r²SCAN+rVV10 predicts that NbVI6 (space group P-31m, #162) has a unit-cell volume of 286.3 Å³, a number of formula units Z of 1 and a volume per atom of 35.79 Å³.

r2SCAN predicts that ZrTiFe2H2 (space group C2/m, #12) (remark: doubtful: the cells may be in different spin or electronic states, so their differences needn't come from the stated change) has a unit-cell volume of 245.9 Å³ and a number of formula units Z of 4.

r2SCAN predicts that Y4AgHg2Cd (space group R-3m) has a unit-cell volume (hexagonal axes, Z = 3) of 602.7 Å³ and a volume per atom of 25.11 Å³.

r2SCAN predicts that Ga5N2P3 (space group R3m) has a unit-cell volume (hexagonal axes) of 495.8 Å³ and a number of atoms in the cell of 30.